DFT results

r2SCAN+rVV10 with HSE06 band edges predicts that antimony substituting for tellurium in BaTe (barium telluride) in P63/mmc, No. 194 (at the defect's most favorable μ limit) has an energy of formation for net charge +2 with the electron chemical potential at the VBM of 0.85 eV, an energy of formation for net charge +1 with the electron chemical potential at the VBM of 0.62 eV, an energy of formation for net charge 0 with the electron chemical potential at the VBM of 0.95 eV and an energy of formation for net charge -1 with the electron chemical potential at the VBM of 1.80 eV.
DFT-HSE06 gives Cs2TeCl4F2 in I4/mmm a calculated energy gap of 3.4 eV.